Calculated properties

| formula | space group | system | method | remark | result |
|---|---|---|---|---|---|
| tetragonal BaAu2O4 | I4_1/a | oxygen vacancy defect (Vac_O) | r2SCAN with HSE06 band edges | - | acceptor level (-/0) above Ev 2.24 eV; acceptor level (-/0) below Ec 0.86 eV; double acceptor level (2-/-) above Ev 2.85 eV; double acceptor level (2-/-) below Ec 0.25 eV |
| amorphous Nb–O (28.6 at.% Nb and 71.4 at.% O) | - | fluorine replacing oxygen (F_O), mean over sites | HSE06 hybrid DFT | this method missed its lab check; a learned potential made the glass | vertical trap level above the valence band edge for q = 0 → +1 2.95 eV; vertical transition level (0 → +1), depth below the conduction band minimum 1.38 eV |
| SrSc2S4 | Pnma | at 600 K | r2SCAN meta-GGA | - | single-grain lattice thermal conductivity κl (a axis, 100 nm grain) 1.3 W m-1 K-1; grain-interior phonon thermal conductivity parallel to b at 100 nm grain size 2.6 W m-1 K-1; c-axis lattice thermal conductivity of a single 100 nm grain 1.3 W m-1 K-1 |
| monoclinic SrBiAuTe3 | P2_1/m | - | r2SCAN+rVV10 | - | electron effective mass m* 0.30 m_0 |
| monoclinic NaCrSnS4 | Pm | - | HSE06 hybrid DFT | - | calculated smallest direct band-gap energy Eg,dir 2.28 eV; calculated energy gap including spin-orbit interaction 1.92 eV |
| Mg3Pt4Ga4 | Immm | - | r2SCAN meta-GGA | - | ρ × λ (worst axis) 16.5 ×10⁻¹⁶ Ω m² |
| rhombohedral KAg2IrCl6 | R-3 | - | r2SCAN with spin–orbit coupling | - | r2SCAN+SOC band gap 2.40 eV |
| Y2CuO4 | Cmce | - | r2SCAN and HSE06 | - | frequency of the highest polar LO mode 651 cm-1 |
| trigonal RhPt2 | P-3m1 | - | r2SCAN meta-GGA | - | plasma frequency 6.68 eV; root-mean-square Fermi velocity 4.80 ×10⁵ m/s; bulk resistivity × electron mean free path 6.12 ×10⁻¹⁶ Ω m²; ωp,min 5.18 eV; highest plasma frequency ωp in any direction 7.31 eV; ρλ along the most favorable axis 5.08 ×10⁻¹⁶ Ω m² |
| monoclinic Zn5SeTe4 | Cm | +3% uniaxial strain along [001] | r2SCAN meta-GGA | - | electron effective mass m* 0.11 m_0 |
| tetragonal ZrRu4Al3 | P4/mmm | - | r2SCAN meta-GGA | - | 450 nm reflectance 44 %; 550 nm reflectance 35 %; 633 nm reflectance 34 %; 650 nm reflectance 35 % |
| tetragonal Sr2MgNi3Ge4 | P-4m2 | - | r2SCAN meta-GGA | - | ε′(633 nm) -6.1; imaginary part of the dielectric function at 633 nm 10 |
| NiVO(PO4)2 | Pnma | - | r2SCAN+U | - | energy above the convex hull 120 meV/atom; mass density 3.17 g cm⁻³ |
| BaSn2Te3 | P-3m1 | - | r2SCAN+rVV10 shifted to the HSE06 gap | - | calculated energy difference ΔE (absorption onset minus band gap) 0.29 eV; direct absorption edge (α = 10 μm⁻¹) 1.78 eV; absorption coefficient at 589 nm from direct transitions 31 per μm; theoretical maximum power conversion efficiency of a 0.5 μm thick solar cell from direct absorption 26.0 % |
| monoclinic PbGaBrCl4 | C2/m | - | r2SCAN+rVV10 | - | 4p orbital population per Br atom (occupied states) 5.4; occupied Br 4p band center relative to the valence band maximum -0.79 eV; 3p orbital population per Cl atom (occupied states) 5.4; occupied Cl 3p band center relative to the valence band maximum -2.10 eV |
| tetragonal CaCoRuB2 | I-4m2 | - | r2SCAN meta-GGA | - | unscreened Drude plasma energy 4.01 eV; unscreened plasma energy (minimum over polarisation directions) 2.72 eV; lowest plasmon excitation energy 14.78 eV; solar absorptivity of the opaque material 59 %; light transmittance τv of a 10 nm layer 38 %; hyperbolic spectral bandwidth Δ(ħω) 0.00 eV |